BaPbHf2O6 [Pmm2] by DFT-PBE → conventional cell volume 145.8 Å³, number of atoms in the cell 10, volume per atom 14.58 Å³
La2CCl [P63/mmc] by DFT-r2SCAN → conventional cell volume 190.2 Å³, number of formula units Z 2
Be3ZnO3Se [Pm] by DFT-PBEsol → conventional cell volume 86.81 Å³, number of atoms in the cell 8
SrAuSb [P63/mmc] by DFT-r2SCAN → conventional cell volume 169.6 Å³, number of atoms in the cell 6
C6H7N2NaO6 [P-1] by r²SCAN+rVV10 → conventional cell volume 425.9 Å³, number of atoms in the cell 44, volume per atom 9.680 Å³
ordered InP0.5As0.5 [P-3m1] by GFN1-xTB (tight binding) (remark: doubtful: it relaxed to a cell whose proportions differ from the given one's by over 8%) → conventional cell volume (16 atoms) 316.5 Å³, volume per atom 19.78 Å³
Y3Sn [Pm-3m] by DFT-r2SCAN → conventional cell volume 115.1 Å³, number of atoms in the cell 4, volume per atom 28.77 Å³
B6PBi3Sb2 [P3m1] by DFT-HSE06 → conventional cell volume 215.4 Å³, number of formula units Z 1
TiNbSi2As2 [P4mm] by DFT-PBEsol → conventional cell volume (Z = 1) 93.44 Å³
Hf5Nb2N7 [C2/m] by PET-OMAD-S (machine-learned potential) → conventional cell volume (28 atoms) 312.3 Å³, volume per atom 11.16 Å³
K2CrSe2 [Ibam] by DFT-r2SCAN (remark: not the ground state) → conventional cell volume 606.5 Å³, number of formula units Z 4
β-indium monoselenide by PBE+D3(BJ) → conventional cell volume 233.9 Å³, number of atoms in the cell 8